First-principles data

crystal; space group; theory; result
Ti3Si; Pm-3n; DFT-LDA; unit-cell volume (Z = 2) 117.1 Å³
monoclinic NbW3Al4; Pm, No. 6; GGA-PBEsol; volume of the unit cell (8 atoms) 123.8 Å³
BiSbS3; Pnma; HSE06+D3; unit cell volume (Z = 4) 465.8 Å³
tetragonal CaCu2Ge2; I4/mmm, No. 139; r2SCAN meta-GGA; cell volume (10 atoms) 172.2 Å³
orthorhombic ZrPtSi; Pnma, No. 62; MACE-MPA-0+D3(BJ) (machine-learned potential); "volume of the unit cell 193.2 Å³; number of atoms in the cell 12"
V2ReB2; Pmmn; r2SCAN meta-GGA; "cell volume V 101.1 Å³; number of atoms in the cell 10; volume per atom 10.11 Å³"
cubic InN; F-43m, No. 216; GGA-PBEsol; "unit cell volume 123.5 Å³; number of atoms in the cell 8"
Cs2Sn2Cl3I3; P-4m2; GGA-PBEsol; "unit cell volume 407.6 Å³; number of formula units Z 1"
wurtzite CdTe; -; r2SCAN meta-GGA; "unit cell volume (Z = 2) 141.1 Å³; volume per atom 35.29 Å³"
monoclinic TaW3B4; Cm, No. 8; MACE-MPA-0 (machine-learned potential); cell volume V (16 atoms) 171.2 Å³
Cd3GeTe4; Pm-3m; PET-OMat-S (machine-learned potential); "volume of the unit cell 227.5 Å³; number of atoms in the cell 8"
cubic Li4InF7; F-43m, No. 216; r2SCAN meta-GGA; "volume of the conventional unit cell 609.1 Å³; number of atoms in the cell 48"
tetragonal PdIn3Bi3; I4mm, No. 107; r2SCAN meta-GGA; volume of the unit cell (14 atoms) 371.3 Å³
tetragonal Be2SnSiAs4; I-4, No. 82; r²SCAN+rVV10; "unit-cell volume 326.2 Å³; number of atoms in the cell 16"
rhombohedral CsRbK2BeAs2; R3m, No. 160; r2SCAN meta-GGA; unit cell volume (hexagonal axes, 21 atoms) 798.5 Å³
tetragonal NaYTiO4; P-421m, No. 113; r2SCAN meta-GGA; "unit cell volume 349.4 Å³; number of formula units Z 4"
In2S3; I41/amd; HSE06 hybrid DFT; volume of the unit cell (80 atoms) 1921 Å³
tetragonal HfZr2Ti2N5; I4/mmm, No. 139; PET-MAD-S 1.6 (machine-learned potential); volume of the unit cell (20 atoms) 223.0 Å³
Li3LaAs2; P-3m1; SevenNet-l3i5 (machine-learned potential); "conventional cell volume 116.3 Å³; number of atoms in the cell 6; volume per atom 19.38 Å³"
rhombohedral Hf2ZrC2; R-3m, No. 166; r2SCAN meta-GGA; "conventional cell volume (hexagonal axes) 227.8 Å³; number of formula units Z 3"
cubic CrGe4; Im-3m, No. 229; HSE06 hybrid DFT; conventional cell volume (10 atoms) 186.6 Å³
monoclinic ordered Sc0.5Al0.5N; C2/m, No. 12; DFT-LDA; "unit cell volume 178.3 Å³; number of atoms in the cell 16"
monoclinic SnGe2; C2/m, No. 12; GGA-PBEsol; "volume of the unit cell (12 atoms) 318.5 Å³; volume per atom 26.55 Å³"
ReSTe; R3m; optB88-vdW; "unit cell volume (hexagonal axes) 191.4 Å³; number of atoms in the cell 9"
trigonal NaLiBe2As2; P-3m1, No. 164; GGA-PBEsol; "unit cell volume 99.88 Å³; number of atoms in the cell 6"
Ga6N5P; Cm; GGA-PBEsol; volume of the conventional unit cell (24 atoms) 302.6 Å³
ZrTa3SiGe3Te4; Cm; r²SCAN+D3(BJ); cell volume V (24 atoms) 525.2 Å³
rhombohedral LiYS2; R-3m, No. 166; r²SCAN+rVV10; "conventional cell volume (hexagonal axes) 241.6 Å³; number of atoms in the cell 12"
C3Si2; R3m; GFN1-xTB (tight binding); "volume of the conventional unit cell (hexagonal axes, 30 atoms) 308.4 Å³; volume per atom 10.28 Å³"
NaCu6As3; Cm; r2SCAN meta-GGA; cell volume (40 atoms) 675.6 Å³
tetragonal PbSb2Nb2O9; I4/mmm, No. 139; PBE+D3(BJ); "unit cell volume 367.4 Å³; number of atoms in the cell 28"
tetragonal Mg2MnNi2; I4/mmm, No. 139; GGA-PBEsol; "cell volume 144.5 Å³; number of formula units Z 2; volume per atom 14.45 Å³"